{"compound": "Zr2Si0.75Ni0.25", "space_group": "No. 140", "system": "chemically disordered alloy", "method": "r2SCAN meta-GGA", "mixing energy [meV/atom]": 33.7, "interaction parameter [eV per shared site]": 0.539, "density [g/cm³]": 6.29, "volume above Vegard's law [%]": 0.4}
{"compound": "Ba2Mg0.75Zn0.25TeO6", "space_group": "No. 225", "system": "chemically disordered alloy", "method": "r2SCAN meta-GGA", "mixing energy [meV/atom]": -0.2, "interaction parameter [eV per shared site]": -0.010, "density [g/cm³]": 6.56, "volume above Vegard's law [%]": 0.0}
{"compound": "Lu2Ti0.2Sn1.8O7", "space_group": "No. 227", "system": "chemically disordered alloy", "method": "r2SCAN meta-GGA", "mixing energy [meV/atom]": 1.9, "interaction parameter [eV per shared site]": 0.117, "density [g/cm³]": 8.40, "volume above Vegard's law [%]": 0.1}